| Compound | Space group | System | Method | Remark | Result |
|---|---|---|---|---|---|
| Ba2PdCuP2 | P-6m2 | - | DFT (r2SCAN) | - | electron-phonon coupling strength 0.30; Σλ_ν/λ for the three lowest phonon branches (ν = 1–3) 18 %; SC transition temperature (Tc) 0.00 K; superconducting critical temperature Tc (anisotropic calculation) 0.90 K; Sommerfeld constant γ including the electron-phonon factor (1 + λ) 4.1 mJ/(K² mol of formula units); electronic density of states N(EF) for both spin directions 0.22 per eV per atom |
| BaAu2SiTe3Se | P1 | -0.8% uniaxial strain along [100] | hybrid DFT (HSE06) | without LO-TO splitting | maximum zone-center phonon frequency (no LO-TO splitting) 399 1/cm |
| GdHoAg2O4 | P-3m1 | - | DFT (r2SCAN) | - | mean atomic volume 16.7 A^3/atom |
| BaLaAgSe3 | Pnma | - | r2SCAN+rVV10 shifted to the HSE06 gap | - | theoretical blueshift of the absorption onset from the bandgap 0.24 eV; photon energy at which the direct absorption coefficient reaches 10 μm⁻¹ 3.07 eV; absorption coefficient at 589 nm from direct transitions 0.050 per μm; maximum theoretical PV efficiency for a 0.5-micrometer-thick absorber (direct absorption only) 14.7 % |